Crystal	Symmetry	Method	Remark	Total magnetic moment [μB/formula unit]
alpha-lanthanum dicarbide	-	r2SCAN	-	0.00
tetragonal ZrMnAu₄	P4/mmm, tetragonal	r2SCAN	-	3.85
ErNi2Ge2	I4/mmm	r2SCAN	4f moments left out	0.00
Cs2GaAlSe4	C2	r2SCAN	-	0.00
CdI2-type iron(II) iodide	-	PW91	other calculations of this phase find no net moment	4.00
rhombohedral ZnPt₃O₇	R3̄, rhombohedral	r2SCAN	-	0.00
Ca2MgPd13Si2	P4mm	r2SCAN	-	0.00
trigonal ZnGe₄Te₅	P3m1, trigonal	HSEsol	-	0.00
tetragonal ErBi₂O₄Cl	P4/mmm, tetragonal	PBEsol	other calculations of this phase find no net moment	3.00
orthorhombic HfNb₂Fe₂Al₆	Pmmn, orthorhombic	PBE	another spin order may be lower	3.43
monoclinic Y₇ScO₁₂	C2/c, monoclinic	r2SCAN	-	0.00
Eu2YGe3Si2	Fdd2	PBE+U	-	0.00